{"compound": "monoclinic BeF6TlY", "space_group": "P2_1/m", "method": "r2SCAN", "size of the Be NMR quadrupolar coupling CQ [MHz]": 0.089, "highest zero-field quadrupole resonance frequency of the Be nuclei [MHz]": 0.049}
{"compound": "orthorhombic AlO3Ti", "space_group": "Pnma", "system": "under uniaxial strain of +3% in the [010] direction", "method": "HSE06", "magnetization M [Bohr magnetons per atom]": 0.20}
{"compound": "orthorhombic Al5Sb3Te3", "space_group": "Pmm2", "system": "conduction-band electrons", "method": "r²SCAN + SOC", "Seebeck coefficient (1e+18 cm⁻³ doping, 300 K) [μV/K]": -498, "Seebeck coefficient (1e+19 cm⁻³ doping, 300 K) [μV/K]": -311, "Seebeck coefficient (1e+20 cm⁻³ doping, 300 K) [μV/K]": -152, "Seebeck coefficient (1e+21 cm⁻³ doping, 300 K) [μV/K]": -52}
{"compound": "rhombohedral InLuO6Zn3", "space_group": "R3m", "method": "r2SCAN", "mass density [g cm⁻³]": 6.762, "nearest-neighbor distance averaged over all atoms [angstrom]": 2.003, "lattice parameter along the a axis [angstrom]": 3.435, "lattice parameter c [angstrom]": 41.95, "mean bond length between the Lu site and its 5 nearest neighbours [angstrom]": 2.088}